Calculated properties

Electrons in SrCuNb2O6F in I-4m2 was studied in HSE06 + spin-orbit coupling, where its highest power factor over relaxation time (300 K) equals 11 ×10¹⁰ W/(m K² s), its highest power factor over relaxation time (600 K) equals 22 ×10¹⁰ W/(m K² s) and its highest power factor over relaxation time (900 K) equals 33 ×10¹⁰ W/(m K² s).
Within HSE06 + spin-orbit coupling, conduction-band electrons in Sr₆CdSn(BO₃)₆ in R-3 is found to have a highest power factor over relaxation time (300 K) of 3.1 ×10¹⁰ W/(m K² s), a highest power factor over relaxation time (600 K) of 8.3 ×10¹⁰ W/(m K² s) and a highest power factor over relaxation time (900 K) of 15 ×10¹⁰ W/(m K² s).
Within r²SCAN + spin-orbit coupling, holes in BaCaAg₂P₂ in P-3m1 (remark: The undoped crystal's own electrons and holes change the coefficient by 10 μV/K or more up to 10¹⁹ per cm³ at 600 K and up to 10¹⁹ at 900 K, and the second set's often at heavier doping and lower temperature too. Those values hang on the gap, and on giving electrons and holes the same relaxation time. r2SCAN usually makes a gap too narrow. HSE06 gives these bands a gap of 0.55 eV) is found to have a highest power factor over relaxation time (300 K) of 5.0 ×10¹⁰ W/(m K² s), a highest power factor over relaxation time (600 K) of 14 ×10¹⁰ W/(m K² s) and a highest power factor over relaxation time (900 K) of 24 ×10¹⁰ W/(m K² s).
Holes in Ag₅(PO₄)F₂ in Amm2 was studied in HSE06 + spin-orbit coupling, where its highest power factor over relaxation time (300 K) equals 17 ×10¹⁰ W/(m K² s), its highest power factor over relaxation time (600 K) equals 32 ×10¹⁰ W/(m K² s) and its highest power factor over relaxation time (900 K) equals 42 ×10¹⁰ W/(m K² s).
Within r²SCAN+U + spin-orbit coupling, holes in NiO₂ (nickel dioxide) in R-3m (remark: The undoped crystal's own electrons and holes change the coefficient by 10 μV/K or more up to 10¹⁸ per cm³ at 900 K, and the second set's often at heavier doping and lower temperature too. Those values hang on the gap, and on giving electrons and holes the same relaxation time. HSE06 gives these bands a gap of 2.56 eV) is found to have a highest power factor over relaxation time (300 K) of 31 ×10¹⁰ W/(m K² s), a highest power factor over relaxation time (600 K) of 51 ×10¹⁰ W/(m K² s) and a highest power factor over relaxation time (900 K) of 63 ×10¹⁰ W/(m K² s).
Within r²SCAN + spin-orbit coupling, conduction-band electrons in LiP₅ in Pna2₁ is found to have a highest power factor over relaxation time (300 K) of 12 ×10¹⁰ W/(m K² s), a highest power factor over relaxation time (600 K) of 29 ×10¹⁰ W/(m K² s) and a highest power factor over relaxation time (900 K) of 46 ×10¹⁰ W/(m K² s).
Within r²SCAN + spin-orbit coupling, holes in Sr2ScAlO5 in Ima2 is found to have a highest power factor over relaxation time (300 K) of 8.9 ×10¹⁰ W/(m K² s), a highest power factor over relaxation time (600 K) of 24 ×10¹⁰ W/(m K² s) and a highest power factor over relaxation time (900 K) of 37 ×10¹⁰ W/(m K² s).
Holes in Ga₄SbAs₃ in P-43m was studied in HSE06 + spin-orbit coupling, where its highest power factor over relaxation time (with a coefficient of at least 100 microvolt per K, 300 K) equals 4.8 ×10¹⁰ W/(m K² s), its highest power factor over relaxation time (with a coefficient of at least 100 microvolt per K, 600 K) equals 18 ×10¹⁰ W/(m K² s) and its highest power factor over relaxation time (with a coefficient of at least 100 microvolt per K, 900 K) equals 42 ×10¹⁰ W/(m K² s).
Within r²SCAN + spin-orbit coupling, holes in BaBi₂O₆ in Fddd is found to have a highest power factor over relaxation time (300 K) of 6.1 ×10¹⁰ W/(m K² s) and a highest power factor over relaxation time (600 K) of 13 ×10¹⁰ W/(m K² s).
Conduction-band electrons in CaSn₂O₄ in Imma was studied in HSE06 + spin-orbit coupling, where its highest power factor over relaxation time (300 K) equals 12 ×10¹⁰ W/(m K² s), its highest power factor over relaxation time (600 K) equals 30 ×10¹⁰ W/(m K² s) and its highest power factor over relaxation time (900 K) equals 47 ×10¹⁰ W/(m K² s).
Electrons in BaLaCuO3 in Cmcm was studied in r²SCAN + spin-orbit coupling, where its highest power factor over relaxation time (300 K) equals 9.6 ×10¹⁰ W/(m K² s), its highest power factor over relaxation time (600 K) equals 18 ×10¹⁰ W/(m K² s) and its highest power factor over relaxation time (900 K) equals 26 ×10¹⁰ W/(m K² s).
Within r²SCAN + spin-orbit coupling, conduction-band electrons in ZnSe₂O₅ (zinc diselenite) in Pbcn is found to have a highest power factor over relaxation time (300 K) of 5.8 ×10¹⁰ W/(m K² s), a highest power factor over relaxation time (600 K) of 12 ×10¹⁰ W/(m K² s) and a highest power factor over relaxation time (900 K) of 18 ×10¹⁰ W/(m K² s).